formula	space group	functional	result
cubic Fr6BaCl8	Fm-3m, no. 225	r2SCAN+rVV10	energy above hull (E_hull) 69 meV/atom; mass density 4.18 g/cm3; formation energy E_f calculated with spin–orbit coupling (SOC) -2.350 eV atom⁻¹
RbPuO3(SeO3)	P1	r²SCAN	energy above hull (E_hull) 146 meV/atom; cohesive energy per atom 4.42 eV atom⁻¹; mass density 4.73 g/cm3; formation energy E_f calculated with spin–orbit coupling (SOC) -1.852 eV atom⁻¹
Ba3Sn2O7	Cmmm	r2SCAN+rVV10	energy above hull (E_hull) 81 meV/atom; cohesive energy per atom 5.36 eV atom⁻¹; mass density 6.86 g/cm3; formation energy E_f calculated with spin–orbit coupling (SOC) -2.557 eV atom⁻¹
monoclinic C13H9Cu2IN4	P21/m, no. 11	r2SCAN+rVV10	energy above hull (E_hull) 230 meV/atom; cohesive energy per atom 5.14 eV atom⁻¹; mass density 2.56 g/cm3; formation energy E_f calculated with spin–orbit coupling (SOC) 0.038 eV atom⁻¹
monoclinic ordered SiTe1.5S0.5	Cm, no. 8	r2SCAN+rVV10	energy above hull (E_hull) 52 meV/atom; cohesive energy per atom 3.57 eV atom⁻¹; mass density 3.96 g/cm3; formation energy E_f calculated with spin–orbit coupling (SOC) -0.192 eV atom⁻¹
triclinic Hf15SiO32	P1, no. 1	r²SCAN	energy above hull (E_hull) 52 meV/atom; cohesive energy per atom 7.69 eV atom⁻¹; mass density 9.74 g/cm3; formation energy E_f calculated with spin–orbit coupling (SOC) -3.701 eV atom⁻¹; cohesive energy with SOC 7.57 eV atom⁻¹
LiBaPuS3	Cmcm	r²SCAN	energy above hull (E_hull) 0.0 meV/atom; cohesive energy per atom 4.74 eV atom⁻¹; mass density 5.43 g/cm3; formation energy E_f calculated with spin–orbit coupling (SOC) -2.109 eV atom⁻¹
GdBiCuO4	I4mm	r2SCAN+rVV10	energy above hull (E_hull) 26 meV/atom; cohesive energy per atom 5.25 eV atom⁻¹; mass density 8.80 g/cm3; formation energy E_f calculated with spin–orbit coupling (SOC) -1.989 eV atom⁻¹
YNb3Se6	P63/mcm	r²SCAN	energy above hull (E_hull) 0.0 meV/atom; cohesive energy per atom 5.19 eV atom⁻¹; mass density 6.10 g/cm3
monoclinic PdAuF6	P21/c, no. 14	r2SCAN+rVV10	energy above hull (E_hull) 59 meV/atom; cohesive energy per atom 2.97 eV atom⁻¹; mass density 6.39 g/cm3; formation energy E_f calculated with spin–orbit coupling (SOC) -1.275 eV atom⁻¹
monoclinic Na3CoF7	Cm, no. 8	r2SCAN+U	energy above hull (E_hull) 61 meV/atom; mass density 3.11 g/cm3
KNa2CeBr6	R3	r2SCAN+U	energy above hull (E_hull) 28 meV/atom; mass density 3.40 g/cm3